Simulation summary

With DFT-HSE06, we obtain for RbGeCl₃ in Amm2 an energy relative to the R-3 structure of 17.60 meV/atom.